| formula | space group | system | theory | result |
|---|---|---|---|---|
| AuScSe₂ | R-3m | - | r2SCAN+rVV10 | atomic volume 25.6 Å3/atom |
| Pd₄Zn₂InSn | P4/mmm | - | r²SCAN | wavelength at the reflectance minimum 500 nm; reflectance at the dip minimum 30 % |
| ordered SnS₀.₅Se₀.₅ | - | free-standing 2D crystal, in-plane ε_xx = ε_yy = +0.75% | PBE0@PBE | calculated direct gap E_g,dir 1.931 eV |
| BaLa₂PbO₆ | R-3 | - | TASK | m_e* 0.85 m₀ |
| SrPdIn4 | Cmcm | - | r²SCAN | principal EFG component V_zz at the Sr site 3.91 ×10²¹ V/m²; EFG asymmetry (Sr) 0.07; absolute value of eQV_zz/h at the strontium nucleus 28.8 MHz; position of the highest-frequency peak in the strontium NQR spectrum 4.80 MHz; principal EFG component V_zz at the Pd site -1.13 ×10²¹ V/m²; EFG asymmetry (Pd) 0.88 |
| BaSrZnO₂Br₂ | Cm | - | MACE-MPA-0 (machine-learned potential) | bulk modulus B_0 34 GPa |
| Ba₃P₃O₁₀Cl | Pca2₁ | - | PBE | E_f -2.70 eV per atom |
| Pd3Bi2Sb2 | C2/m | - | r²SCAN | occupation n_5s per Sb atom 1.8; band center ε_5s − E_F of occupied Sb states -9.36 eV; occupation n_5p per Sb atom 3.2; band center ε_5p − E_F of occupied Sb states -3.43 eV |
| HoRh2Si2 | I4/mmm | (101) surface, ending in half a plane of Ho over Rh | r²SCAN | scalar surface stress ½ Tr f (positive if tensile) 0.3 N/m |
| La₂FeAlO₆ | R-3 | - | r2SCAN+U | absolute value of eQV_zz/h at the oxygen nucleus 1.59 MHz; position of the highest-frequency peak in the oxygen NQR spectrum 0.459 MHz |
| Zr₂GaN | P6₃/mmc | - | r2SCAN with the coupling to phonons | linear specific heat coefficient γ_el (r2SCAN, incl. any SOC correction) 4.68 mJ/(mol K²) |
| Na₂CePrS₄ | P2/m | - | r²SCAN | electron density-of-states effective mass 1.0 m₀; effective density of states in the conduction band at 300 K 2.6e+19 per cm³; spacing of the two lowest conduction bands in the spin channel of the CBM 0.00 eV; energy of the opposite-spin conduction band minimum above the CBM 0.08 eV; valence-band density-of-states effective mass 15 m₀; N_v at 300 K 1.4e+21 per cm³ |